[r2SCAN meta-GGA] Ga4MgNi (Cmcm, #63): enthalpy of formation = -0.22 eV atom⁻¹
[r2SCAN+rVV10] CrGa2S4 (P-1, #2): enthalpy of formation = -0.84 eV atom⁻¹